Computed values

Compound & Space group & Method & Result \\
\hline
Cl6CuInRb2 & Fm-3m, No. 225 & r2SCAN+rVV10 & mean atoms-in-molecules (AIM) basin volume for Rb 27.3 Å³; mean atoms-in-molecules (AIM) basin volume for Cu 11.5 Å³; mean atoms-in-molecules (AIM) basin volume for In 13.8 Å³; mean atoms-in-molecules (AIM) basin volume for Cl 28.6 Å³ \\
LuMn6Sn6 & P6/mmm & DFT-r2SCAN & mean atoms-in-molecules (AIM) basin volume for Lu 16.2 Å³; mean atoms-in-molecules (AIM) basin volume for Mn 14.2 Å³; mean atoms-in-molecules (AIM) basin volume for Sn 24.4 Å³ \\
high-temperature Ge3Ru2 & - & DFT-r2SCAN & mean atoms-in-molecules (AIM) basin volume for Ru 16.3 Å³; mean atoms-in-molecules (AIM) basin volume for Ge 14.6 Å³ \\
AlBaMg & C2/m, No. 12 & DFT-r2SCAN & mean atoms-in-molecules (AIM) basin volume for Ba 34.5 Å³; mean atoms-in-molecules (AIM) basin volume for Mg 26.9 Å³; mean atoms-in-molecules (AIM) basin volume for Al 40.7 Å³ \\
CuAl & Cmcm & DFT-r2SCAN & mean atoms-in-molecules (AIM) basin volume for Cu 18.3 Å³; mean atoms-in-molecules (AIM) basin volume for Al 8.3 Å³ \\
NaCdInBr4 & P21/m & r2SCAN+rVV10 & mean atoms-in-molecules (AIM) basin volume for Na 10.5 Å³; mean atoms-in-molecules (AIM) basin volume for Cd 19.9 Å³; mean atoms-in-molecules (AIM) basin volume for In 30.9 Å³; mean atoms-in-molecules (AIM) basin volume for Br 39.8 Å³ \\
BeCl5RbSn & C2/c, No. 15 & r2SCAN+rVV10 & mean atoms-in-molecules (AIM) basin volume for Rb 28.9 Å³; mean atoms-in-molecules (AIM) basin volume for Be 1.9 Å³; mean atoms-in-molecules (AIM) basin volume for Sn 22.7 Å³; mean atoms-in-molecules (AIM) basin volume for Cl 34.1 Å³ \\
LaMg2NiSr & P4/mmm, No. 123 & DFT-r2SCAN & mean atoms-in-molecules (AIM) basin volume for Sr 26.0 Å³; mean atoms-in-molecules (AIM) basin volume for La 31.2 Å³; mean atoms-in-molecules (AIM) basin volume for Mg 19.4 Å³; mean atoms-in-molecules (AIM) basin volume for Ni 46.2 Å³ \\
CoIrRh2 & I-4m2, No. 119 & DFT-r2SCAN & mean atoms-in-molecules (AIM) basin volume for Co 9.8 Å³; mean atoms-in-molecules (AIM) basin volume for Rh 13.8 Å³; mean atoms-in-molecules (AIM) basin volume for Ir 15.9 Å³ \\
Al7Au2Mg3 & R-3m, No. 166 & DFT-r2SCAN & mean atoms-in-molecules (AIM) basin volume for Mg 7.2 Å³; mean atoms-in-molecules (AIM) basin volume for Au 32.1 Å³; mean atoms-in-molecules (AIM) basin volume for Al 19.0 Å³ \\
FeMn3O16P4 & Cm, No. 8 & r2SCAN+U & mean atoms-in-molecules (AIM) basin volume for Mn 8.5 Å³; mean atoms-in-molecules (AIM) basin volume for Fe 7.9 Å³; mean atoms-in-molecules (AIM) basin volume for P 2.7 Å³; mean atoms-in-molecules (AIM) basin volume for O 14.4 Å³ \\
Au2Ca5In & I4/mcm, No. 140 & DFT-r2SCAN & mean atoms-in-molecules (AIM) basin volume for Ca 17.0 Å³; mean atoms-in-molecules (AIM) basin volume for Au 41.4 Å³; mean atoms-in-molecules (AIM) basin volume for In 67.0 Å³ \\